Simulation summary

[HSE06] Co5Al4Ge [#123] (remark: doubtful): volume of the conventional unit cell (Z = 1) = 115.3 Å³, volume per atom = 11.53 Å³
[r2SCAN] Zn2SnSiAs4 [#121]: unit cell volume = 371.7 Å³, number of atoms in the cell = 16, volume per atom = 23.23 Å³
[PBEsol] ScIr3B [#221]: unit-cell volume = 68.90 Å³, number of formula units Z = 1, volume per atom = 13.78 Å³
[OFR2] Ti4PdPt3Ge4 [P-43m]: cell volume V (12 atoms) = 207.2 Å³
[LDA] sulphur dioxide [#41]: unit cell volume (12 atoms) = 159.2 Å³
[r²SCAN+rVV10] Tl2PbIn2Br6 [#12]: unit-cell volume = 813.3 Å³, number of formula units Z = 2, volume per atom = 36.97 Å³
[r2SCAN] SrCa4O5 [C2/m]: unit cell volume (20 atoms) = 289.2 Å³
[r2SCAN] Ti6TlSb [#200]: volume of the conventional unit cell (8 atoms) = 143.7 Å³, volume per atom = 17.96 Å³
[r2SCAN] pyrochlore Bi2Sn2O7 [Fd-3m]: unit-cell volume = 1200 Å³, number of formula units Z = 8
[r2SCAN] Ge5Si3 [Amm2]: volume of the conventional unit cell = 347.2 Å³, number of formula units Z = 2
[r2SCAN] SnGe2O6 [#15]: unit-cell volume (36 atoms) = 478.4 Å³
[r²SCAN+U+rVV10] MnFeO2(OH) [#186]: cell volume V (Z = 2) = 131.3 Å³, volume per atom = 10.94 Å³
[PBE+D3(BJ)] AgCuAs2S2 [#31]: volume of the unit cell (12 atoms) = 252.8 Å³, volume per atom = 21.07 Å³
[PBEsol] Zr2N [#164]: volume of the unit cell (3 atoms) = 47.88 Å³
[r2SCAN] NaLiMn3As3 [#160]: unit-cell volume (hexagonal axes) = 486.2 Å³, number of formula units Z = 3
[r²SCAN+rVV10] C15 HfZn2: unit cell volume = 382.1 Å³, number of formula units Z = 8